Formula, Space group, System, Theory, Remark, Result
orthorhombic BaIrIn4, Pmma, -, HSE06 + spin-orbit coupling, -, "intrinsic Seebeck coefficient along the a axis at 300 K 13 uV/K; intrinsic Seebeck coefficient along the a axis at 600 K 22 uV/K; intrinsic Seebeck coefficient along the a axis at 900 K 24 uV/K; thermopower S (undoped, b direction, 300 K) 3 uV/K; thermopower S (undoped, b direction, 600 K) 6 uV/K; thermopower S (undoped, b direction, 900 K) 9 uV/K"
tetragonal MgFe3Cu2Al4, P4/mmm, nonmagnetic calculation, r2SCAN+rVV10, -, D_calc 5.73 g/cc; E_coh per atom 4.12 eV per atom; Fermi-level density of states 0.903 per eV per atom
hexagonal Pd2CuZn6, P6/mmm, -, DFT (r2SCAN), -, mean atomic volume 14 Å³ per atom
"amorphous HfO2–Nb2O5–Bi2O3 (81 mol% HfO2, 12.5 mol% Nb2O5, 6.5 mol% Bi2O3)", -, -, r2SCAN+rVV10, a learned potential made the glass, material density 8.071 g/cc; E-modulus 117.627 GPa; mean cation coordination number 6.113; average bond length d_avg 2.099 Å; E_form -3.310 eV per atom